monoclinic ordered AgGaTe$_{0.5}$S$_{1.5}$ in C2, monoclinic | r²SCAN, harmonic | upper bound over lower bound of the lowest forbidden phonon frequency range (DFT-r2SCAN, 1 if there is none) 1.06 | phonon zero-point energy computed with the r2SCAN functional 31.7 meV atom⁻¹ | S$_{vib}$(298 K, r2SCAN) 149.6 J/(mol K)
rhombohedral Li$_2$PtAl$_2$ in R$\bar{3}$m, rhombohedral | r²SCAN, harmonic | upper bound over lower bound of the lowest forbidden phonon frequency range (DFT-r2SCAN, 1 if there is none) 1.16 | phonon zero-point energy computed with the r2SCAN functional 49.3 meV atom⁻¹ | S$_{vib}$(298 K, r2SCAN) 120.5 J/(mol K)